Computed values

When Zr5Mn4Rh (P4/mmm) is calculated with DFT (r2SCAN), the worst-axis ρ0λ is 173 ×10⁻¹⁶ Ω m². We ran hybrid DFT (HSE06) on half-Heusler BiPdHo (remark: 4f levels left out) and found that its calculated smallest direct gap is 0.14 eV. We ran DFT (r2SCAN) on Zn₂GeAs₃ (Cc) and found that its average Bader charge of Zn is 0.53 e, its average Bader charge of Ge is 0.50 e and its average Bader charge of As is -0.52 e. When Ga₂LaGe₂ (P-3m1) is calculated with DFT-PBEsol, the softest optical mode frequency at q = 0 (negative if unstable) is 73.70 1/cm, the e-ph resistivity at room temperature (I ∥ ab) is 28.84 μΩ-cm, the c-axis resistivity due to electron-phonon scattering at room temperature is 83.26 μΩ-cm, the electron-phonon coupling constant λ is 0.551 and the electron MFP at room temperature is 5.559 nm. We ran r2SCAN+rVV10 on C₉H₈N₂O (P2₁) and found that its conduction-band density-of-states effective mass is 7.4 mₑ, its effective DOS Nc (T = 300 K) is 5e+20 cm^-3, its splitting between the lowest and second-lowest conduction bands is 0.00 eV, its hole mass is 5.4 mₑ, its m*_DOS,h is 7.0 mₑ and its effective density of states in the valence band at room temperature is 4.7e+20 cm^-3. We ran r2SCAN+D3(BJ) on a neutral Bi-on-Te antisite (next to 2 Bi and 1 Sb) in Bi5SbS4Te5 (P1) (30-atom cell, from the pure elements) and found that its energy of formation is 0.70 eV. When ZnCdO₂ (Pmn2₁) is calculated with DFT (r2SCAN), the dimensionless Fröhlich coupling strength for electrons is 0.341, the electron polaron binding energy is 20 meV, the Fröhlich α (holes) is 1.42, the Eb (hole polaron) is 86 meV and the m_pol (holes) is 2.1 mₑ. When Au₆PdMg₂ (C2/m) is calculated with DFT (r2SCAN), the Pd 4d partial density of states at the Fermi level per eV per Pd atom is 0.26 and the Au 5d partial density of states at the Fermi level per eV per Au atom is 0.077. When SnIn₃Rh₂ (Fmm2) is calculated with BEEF-vdW (remark: doubtful), the mixing enthalpy with respect to I4/mcm RhSn₂ and I4/mcm RhIn₂ is -5.707 meV per atom. When the BaF₄(101) surface (P2₁/m) (terminated by 0.5 F (out of 2 F) over 1.5 F (out of 2 F) and Ba) is calculated with DFT (r2SCAN), the scalar surface stress ½ Tr f (positive if tensile) is 1.3 N/m. When In(101) deposited on zircon-type ZrSiO₄(101) is calculated with r2SCAN+rVV10 (remark: this method failed a lab check: a work of adhesion's change between two substrates), the separation work is 0.89 J/m^2 and the work of adhesion (lesser of the work of separation and twice the metal surface energy) is 0.89 J/m^2. We ran r2SCAN+U+rVV10 on the (0001) surface of O1-NiO2 (P-3m1) (no spin) and found that its surface ionization energy is 8.77 eV. When CaNi3(P2O7)2 (P21/c) is calculated with r2SCAN+U, the first-order pressure coefficient of the electronic gap is 15.7 meV/GPa, the calculated bandgap volume deformation potential αV is -1.71 eV, the calculated change in the smallest direct energy gap per unit volumetric strain is -1.44 eV, the slope of ln(magnetic moment) vs. ln(volume) is 0.00 and the bulk modulus B is 109 GPa. We ran DFT-PBEsol on V2Pt3Zn (P4/mmm) and found that its softest optical mode frequency at q = 0 (negative if unstable) is 67.05 1/cm, its e-ph resistivity at room temperature (I ∥ ab) is 15.56 μΩ-cm, its c-axis resistivity due to electron-phonon scattering at room temperature is 16.18 μΩ-cm, its electron-phonon coupling constant λ is 0.339 and its electron MFP at room temperature is 7.686 nm. We ran DFT (r2SCAN) on PtBaAs₂ (Cmcm) and found that its density ρ is 8.52 g cm⁻³. We ran HSE06 + SOC on 1T-ZrTe2 (P-3m1) and found that its undoped Seebeck coefficient at room temperature in the density-of-states scattering model is 13 μV K⁻¹, its undoped Seebeck coefficient at 600 K in the density-of-states scattering model is 32 μV K⁻¹ and its undoped Seebeck coefficient at 900 K in the density-of-states scattering model is 40 μV K⁻¹. We ran DFT (r2SCAN) on Ti₆Sr₂O₁₁N₂ (Cm) and found that its VB1–VB2 splitting is 0.44 eV. We ran DFT (r2SCAN) on RhNiCaP₂ (I4/mmm) and found that its g(EF) is 0.25 per eV per atom. When SnSc₄C₂Se (P-6m2) is calculated with DFT (r2SCAN), the bulk elastic modulus is 109 GPa. We ran r2SCAN+U on FeZnMg₃₀O₃₂ (P4/mmm) and found that its per-atom electron population of the occupied Zn(3d) states is 9.9, its barycentre of the filled part of the Zn 3d band referenced to the valence band edge Ev is -6.00 eV, its per-atom electron population of the occupied Fe(3d) states is 6.2, its barycentre of the filled part of the Fe 3d band referenced to the valence band edge Ev is -3.40 eV, its per-atom electron population of the occupied O(2p) states is 5.5 and its barycentre of the filled part of the O 2p band referenced to the valence band edge Ev is -3.86 eV. We ran DFT (r2SCAN) on Gd₂PbO₂ (I4/mmm) and found that its magnetic moment per atom is 0.00 μB/atom. When V₂ZrBaO₈ (C2/m) is calculated with r2SCAN shifted to the HSE06 gap, the a-axis refractive index at 589 nm is 1.96, the nb(589 nm) is 1.97 and the n(589 nm, E ⊥ ab) is 2.02. When a Pb_Mg center in Mg₂GeO₄ (Fd-3m) (1 out of 16) is calculated with optB88-vdW (remark: doubtful: it includes the strain energy of another functional's geometry), the substitution energy E_sub is 6.47 eV. When the (331) surface of Ni2TaAl (Fm-3m) (no spin) is calculated with DFT (r2SCAN), the surface energy γ is 2.34 J/m^2.